{"formula": "W2Fe3Al2", "sg": "R3m", "xc": "r2SCAN", "cohesive energy E_c including the spin-orbit interaction [eV/atom]": 5.13}
{"formula": "orthorhombic Li3IrH6", "sg": "Pnma", "xc": "r2SCAN", "cohesive energy E_c including the spin-orbit interaction [eV/atom]": 3.04}
{"formula": "hexagonal tungstic oxide", "sg": "P6/mmm", "xc": "r2SCAN", "cohesive energy E_c including the spin-orbit interaction [eV/atom]": 6.28, "observed": "WO3 (P21/c): cohesive energy = 2439.8 kJ/mol (standard enthalpy of atomisation at 298 K)"}
{"formula": "OsO2F3", "sg": "P21/c", "xc": "r2SCAN+rVV10", "cohesive energy E_c including the spin-orbit interaction [eV/atom]": 4.32}
{"formula": "Na3Mn2TaS6", "sg": "C2/m", "xc": "r2SCAN", "cohesive energy E_c including the spin-orbit interaction [eV/atom]": 4.16}
{"formula": "triclinic Li8Ta2O9", "sg": "P-1", "xc": "r2SCAN", "cohesive energy E_c including the spin-orbit interaction [eV/atom]": 5.42}
{"formula": "monoclinic Rb3K2OsO6", "sg": "C2/m", "xc": "r2SCAN", "cohesive energy E_c including the spin-orbit interaction [eV/atom]": 3.91}
{"formula": "Na2TaCl6", "sg": "P21/c", "xc": "r2SCAN+rVV10", "cohesive energy E_c including the spin-orbit interaction [eV/atom]": 3.81}
{"formula": "orthorhombic Rb3TaO4", "sg": "Pnma", "xc": "r2SCAN", "cohesive energy E_c including the spin-orbit interaction [eV/atom]": 5.06}
{"formula": "orthorhombic La2TaON3", "sg": "Immm", "xc": "r2SCAN", "cohesive energy E_c including the spin-orbit interaction [eV/atom]": 6.66}
{"formula": "Sc2IrO6", "sg": "P42/mnm", "xc": "r2SCAN", "cohesive energy E_c including the spin-orbit interaction [eV/atom]": 5.92}